DFT results

| formula | space group | system | theory | remark | result |
|---|---|---|---|---|---|
| monoclinic Nb$_{4}$Ru | C2/m, No. 12 | - | DFT (r2SCAN) | - | width of the hyperbolic region 0.00 eV; average interband contribution to Im(ε) in the 800–2500 nm range 67 |
| tetragonal Sc$_{5}$CuAu$_{4}$ | P4/mmm, No. 123 | - | DFT (r2SCAN) | - | interband contribution to ε$_{2}$ at 3 eV 7.3; interband contribution to ε$_{2}$ at 5 eV 8.1 |
| Ba4Au2AsP | P2/m | - | r2SCAN+rVV10 shifted to the HSE06 gap | - | index of refraction for 589 nm light polarized perpendicular to the bc-plane 4.24; refractive index along the c axis at 589 nm 4.22; refractive index n$_{b}$ at 589 nm 4.27 |
| monoclinic ordered NaIn$_{0.5}$Al$_{0.5}$SeS | C2, No. 5 | - | r2SCAN+SOC | - | m$_{h}$* (harmonic average over directions) 0.700 m₀; energy of mixing ΔE$_{mix}$ (reference states: Na$_{2}$InAlSe$_{4}$ and Na$_{2}$InAlS$_{4}$, both in space group I-4) 2.438 meV/atom |
| F-43m AlAs(110) on I-42d CuInS2(110) | - | - | r2SCAN+rVV10 | - | work of separation 1.69 J m-2; d$_{min}$ (film–substrate) 2.29 angstrom; interfacial dipole energy 0.0102 eV |
| orthorhombic strontium chromate (SrCrO$_{4}$) | Cmcm, No. 63 | - | DFT (r2SCAN) | - | chromium 3d occupation number per atom 3.9; occupied Cr 3d band centre relative to the VBM -3.54 eV; oxygen 2p occupation number per atom 4.8; occupied O 2p band centre relative to the VBM -1.93 eV |
| Y3Bi2Se | C2/m | - | r2SCAN+rVV10 | - | net spin moment 0.00 μB per atom |
| trigonal Ru$_{3}$AgCu$_{2}$ | P3m1, No. 156 | - | DFT (r2SCAN) | - | formation energy per atom 0.29 eV atom⁻¹ |
| orthorhombic La$_{2}$Cu$_{2}$In | Immm, No. 71 | - | DFT-PBEsol | - | crystal density 7.560 g/cc; nearest-neighbor distance averaged over all atoms 2.792 angstrom; lattice parameter a 4.512 angstrom; b 5.985 angstrom; c 8.456 angstrom; mean bond length between the La site and its 15 nearest neighbours 3.394 angstrom |
| monoclinic Y$_{3}$Cu$_{4}$Ga$_{2}$ | C2/m, No. 12 | - | DFT (r2SCAN) | - | electric field gradient V$_{zz}$ at Ga 9.16 ×10²¹ V/m²; Ga-site field-gradient asymmetry parameter 0.28; Ga quadrupolar coupling magnitude 37.9 MHz; frequency of the uppermost Ga NQR line 19.2 MHz |
| orthorhombic V$_{11}$Co | Immm, No. 71 | +2.4% uniaxial strain parallel to [001] | MEAM (force field) | - | average volume per atom 13.6 Å3/atom |
| monoclinic TiSeS | P2/m, No. 10 | - | r2SCAN+rVV10 | - | dip position in the reflection spectrum 440 nm; R$_{min}$ at the reflectivity dip 26 % |
| orthorhombic Ba$_{2}$BiInSe$_{5}$ | Cmc2$_{1}$, No. 36 | free holes | r2SCAN with spin–orbit coupling | - | S at carrier concentration 1e+18 cm⁻³ and T = 300 K 548 uV/K; S at carrier concentration 1e+19 cm⁻³ and T = 300 K 352 uV/K; S at carrier concentration 1e+20 cm⁻³ and T = 300 K 171 uV/K; S at carrier concentration 1e+21 cm⁻³ and T = 300 K 32 uV/K |
| K2BeSnSe4 | I-4 | - | r2SCAN+rVV10 | - | potassium 3p occupation number per atom 6.0; occupied K 3p band centre relative to the VBM -13.35 eV; tin 5s occupation number per atom 1.3; occupied Sn 5s band centre relative to the VBM -7.68 eV; tin 5p occupation number per atom 2.1; selenium 4p occupation number per atom 4.7 |
| Bi2MgTe4 | R-3m | - | HSE06 with spin–orbit coupling | - | intrinsic Seebeck coefficient at 300 K with DOS scattering -409 uV/K; intrinsic Seebeck coefficient at 600 K with DOS scattering -230 uV/K; intrinsic Seebeck coefficient at 900 K with DOS scattering -166 uV/K |
| rhombohedral SrCu$_{4}$As$_{2}$ | R-3m, No. 166 | mobile electrons | r2SCAN with spin–orbit coupling | The undoped crystal's own electrons and holes change the coefficient by 10 μV/K or more up to 10²¹ per cm³ at 300 K, up to 10²¹ at 600 K and up to 10²¹ at 900 K, and the second set's often at heavier doping and lower temperature too. Those values hang on the overlap, and on giving electrons and holes the same relaxation time. r2SCAN can close a real gap. HSE06 gives these bands no gap | S at carrier concentration 1e+18 cm⁻³ and T = 600 K -19 uV/K; S at carrier concentration 1e+19 cm⁻³ and T = 600 K -19 uV/K; S at carrier concentration 1e+20 cm⁻³ and T = 600 K -19 uV/K; S at carrier concentration 1e+21 cm⁻³ and T = 600 K -17 uV/K |